Zr4NbC5 [I4/mmm] by r2SCAN -> vibrational entropy (50 K) 6 J/(mol K), vibrational entropy (100 K) 34 J/(mol K), vibrational entropy (200 K) 107 J/(mol K), vibrational entropy (298 K) 174 J/(mol K), vibrational entropy (600 K) 322 J/(mol K), vibrational entropy (1000 K) 444 J/(mol K)